[r2SCAN+U] Li4CoRuO6 [C2]: magnetic moment per formula unit = 0.00 μB
[r²SCAN] Ga5RhTi6 [Immm, No. 71]: magnetic moment per formula unit = 0.00 μB
[r²SCAN] Nb6Mn6Si4BAs [P-62m]: magnetic moment per formula unit = 0.00 μB
[r²SCAN] ZnY4Si3 [Pmm2, No. 25] (remark: the magnetic order is undecided): magnetic moment per formula unit = 0.93 μB
[r²SCAN] NiSm2P2 [P6_3/mmc, No. 194] (remark: 4f moments left out): magnetic moment per formula unit = 0.00 μB
[HSE] Fe7Mn [Im-3m, No. 229]: magnetic moment per formula unit = 23.86 μB
[r2SCAN+rVV10] TiAg3KTe4 [P-43m, No. 215]: magnetic moment per formula unit = 0.00 μB
[r²SCAN] Co4YCaB4 [P4/mmm, No. 123]: magnetic moment per formula unit = 0.00 μB
[r²SCAN] RuZr6Te2 [P-62m, No. 189]: magnetic moment per formula unit = 0.00 μB
[r²SCAN] Zn3Pb8F22 [P-1, No. 2]: magnetic moment per formula unit = 0.00 μB
[r²SCAN] Mo4W2K3As6 [I4/mmm, No. 139]: magnetic moment per formula unit = 0.00 μB
[HSE] V2La2SrBaO8 [Amm2, No. 38] (remark: another spin order may be lower): magnetic moment per formula unit = 4.00 μB
[r2SCAN+rVV10] Zr5Y3CsN9 [P6_3mc, No. 186]: magnetic moment per formula unit = 0.00 μB
[r²SCAN] MgZn4Se5 [Cmc21]: magnetic moment per formula unit = 0.00 μB
[r²SCAN] Re2HfBa3O9 [P4/mmm, No. 123]: magnetic moment per formula unit = 0.00 μB
[r2SCAN+D4] HfPtSe2S2 [P2/m, No. 10]: magnetic moment per formula unit = 0.00 μB
[r2SCAN+U+rVV10] nickel(II) selenite [Pnma, No. 62]: magnetic moment per formula unit = 0.00 μB
[r2SCAN+U] CuCsO2 [Cmcm, No. 63]: magnetic moment per formula unit = 0.00 μB
[r²SCAN] Be2Pd [I4/mmm, No. 139]: magnetic moment per formula unit = 0.00 μB
[HSE] Fe3TeO6 [R3, No. 146] (remark: another spin order may be lower): magnetic moment per formula unit = 4.00 μB
[r2SCAN+U] Li-aegirine (FeLiSi2O6) [C2/c, No. 15]: magnetic moment per formula unit = 0.00 μB
[GGA-PBE] Zr4Co3As6P2 [P-4m2] (remark: another spin order may be lower): magnetic moment per formula unit = 1.71 μB
[SCAN+rVV10] CoNb2 [P-3m1, No. 164] (remark: another spin order may be lower): magnetic moment per formula unit = 1.46 μB
[r²SCAN] Al3LiP2S2 [Pmc2_1, No. 26]: magnetic moment per formula unit = 0.00 μB
[r2SCANh] ZnI3 [C2, No. 5]: magnetic moment per formula unit = 0.00 μB
[r²SCAN] Li2BaCrO4 [I-42m] (remark: another spin order may be lower): magnetic moment per formula unit = 2.0 μB
[r²SCAN] FrSm63 [Fm-3m] (remark: 4f moments left out): magnetic moment per formula unit = 0.00 μB
[r²SCAN] Co2MgLu3 [P4/mmm, No. 123]: magnetic moment per formula unit = 1.21 μB
[r²SCAN] AlMo4V5 [P4/mmm, No. 123]: magnetic moment per formula unit = 0.00 μB
[r²SCAN] Mo2Ta2C3 [P4/nmm, No. 129]: magnetic moment per formula unit = 0.00 μB
[r2SCAN+U] V3Rb2CsF12 [P-1, No. 2]: magnetic moment per formula unit = 6.00 μB
[r2SCANh] In7PdY8O24 [P-1, No. 2]: magnetic moment per formula unit = 0.00 μB